Q: What does PET-MAD-S 1.6 (machine-learned potential) give for Hf3Te2Se (R32)?
A: The unit cell volume (hexagonal axes, 18 atoms) is 396.8 Å³.

Task: estimate the r2SCAN result for Nb3HfO8 (Cmmm).
Answer: unit cell volume (Z = 2) 289.3 Å³

Task: estimate the PET-OMat-S (machine-learned potential) result for BaIn2Ga2 (I4/mmm).
Answer: unit cell volume 269.2 Å³ and number of formula units Z 2

Q: What does HSE06 give for NaHgSbTe4 (I-4)?
A: The unit cell volume is 576.4 Å³ and the number of formula units Z is 2.

Q: What does r2SCAN give for ZrMoGe (Pnma)?
A: The unit cell volume (Z = 4) is 209.5 Å³ and the volume per atom is 17.46 Å³.

Task: estimate the MACE-MPA-0 (machine-learned potential) result for Zr2ScRu3 (Immm).
Answer: unit cell volume (Z = 2) 211.1 Å³

Q: What does r2SCAN give for Ru6CoRhAl8 (Cmmm)?
A: The unit cell volume (Z = 2) is 416.7 Å³ and the volume per atom is 13.02 Å³.

Task: estimate the HSE06 result for Ca2Ti2SnO8 (C2/m).
Answer: unit cell volume (Z = 2) 335.4 Å³

Task: estimate the HSE06 result for Pb4CdSTe4 (R3m).
Answer: unit cell volume (hexagonal axes) 943.6 Å³ and number of atoms in the cell 30

Task: estimate the r2SCAN result for CsSn(CO3)F (Cm).
Answer: unit cell volume (14 atoms) 263.1 Å³

Task: estimate the r2SCAN+U result for alpha-MoO3 (Pnma).
Answer: unit cell volume (16 atoms) 207.5 Å³

Task: estimate the r2SCAN result for Zr3Ge2SiN8 (Pm).
Answer: unit cell volume 201.2 Å³ and number of atoms in the cell 14